DFT results

Compound, Symmetry, Theory, Result
MgZrZn4, P6/mmm, r²SCAN, magnitude of CQ(Zr) 10.5 MHz; maximum zirconium nuclear quadrupole resonance (NQR) frequency 3.15 MHz; Zn-site Vzz 7.58 ×10²¹ V/m²; Zn quadrupolar asymmetry parameter ηQ 0.00; magnitude of CQ(Zn) 22.4 MHz; maximum zinc nuclear quadrupole resonance (NQR) frequency 6.71 MHz
O4Rb3Rh2, "Cmcm, #63", HSE, size of the largest magnetic moment inside any rhodium atomic sphere 0.93 μB
Mg5Se3Te2, "Imm2, #44", r²SCAN, static relative permittivity 7
CuGaP2Se6, "P-31c, #163", HSE06+D3, theoretical smallest direct gap 1.367 eV